PtSn₄ in Ccce, #68
functional: r2SCAN
imaginary part of the interband dielectric function at 0.5 eV: 99
imaginary part of the interband dielectric function at 0.75 eV: 71
imaginary part of the interband dielectric function at 1 eV: 56
imaginary part of the interband dielectric function at 1.25 eV: 50
imaginary part of the interband dielectric function at 1.5 eV: 46
imaginary part of the interband dielectric function at 2 eV: 34

Rb₃Li₂GaF₉ in P3̄m1, #164
functional: r2SCAN
imaginary part of the interband dielectric function at 3 eV: 0.00
imaginary part of the interband dielectric function at 5 eV: 0.00

Pd₂PtGe in Fmmm, #69
functional: r2SCAN
imaginary part of the interband dielectric function at 3 eV: 15
imaginary part of the interband dielectric function at 5 eV: 7.6

La2MgRh4Ge3 in P-4m2
functional: r2SCAN
imaginary part of the interband dielectric function at 0.5 eV: 50
imaginary part of the interband dielectric function at 0.75 eV: 38
imaginary part of the interband dielectric function at 1 eV: 35
imaginary part of the interband dielectric function at 1.25 eV: 25
imaginary part of the interband dielectric function at 1.5 eV: 17
imaginary part of the interband dielectric function at 2 eV: 17